Calculated properties

When Sr₂ZnPN [P2₁/m] is calculated with r2SCAN meta-GGA, the hole effective mass along [010] is 0.15 m₀, the m* of holes at 3° from the c-axis is 1.1 m₀ and the effective mass of holes at 3° to the bc-plane normal is 4.7 m₀.